| crystal | space group | theory | remark | result |
|---|---|---|---|---|
| La₁₂CoNi₉Ir₂Al₁₂ | #6 | r2SCAN+rVV10 | - | conventional cell volume (36 atoms) 715.7 Å³ |
| TlBiOF2 | Pnma | r2SCAN+rVV10 | - | conventional cell volume 356.6 Å³; number of atoms in the cell 20; volume per atom 17.83 Å³ |
| ScPd6Ga2 | C2/m | PET-OMAD-S (machine-learned potential) | - | conventional cell volume 269.9 Å³; number of formula units Z 2; volume per atom 15.00 Å³ |
| Sc2Fe3CrSi4 | Pma2 | DFT-PBE | - | conventional cell volume 266.0 Å³; number of formula units Z 2 |
| tetragonal SrZrO3 | I4/mcm | DFT-PBE | - | conventional cell volume (20 atoms) 284.1 Å³ |
| MnCoGe₂ | #4 | DFT-r2SCAN | - | conventional cell volume (Z = 2) 104.1 Å³ |
| Ti₃SiSe₈ | #12 | DFT-PBEsol | - | conventional cell volume (24 atoms) 494.3 Å³ |
| MoSiC₂ | #186 | DFT-PBE | - | conventional cell volume 93.89 Å³; number of formula units Z 2; volume per atom 11.74 Å³ |
| TiWSi₄ | #22 | DFT-HSE06 | - | conventional cell volume (24 atoms) 326.6 Å³; volume per atom 13.61 Å³ |
| YGa2Sb | P4/mmm | DFT-r2SCAN | - | conventional cell volume (Z = 1) 87.73 Å³ |
| Ga₃P₂As | #44 | DFT-PBEsol | - | conventional cell volume (Z = 2) 250.7 Å³ |
| CrCo5 | Amm2 | DFT-PBEsol | doubtful | conventional cell volume (12 atoms) 123.3 Å³ |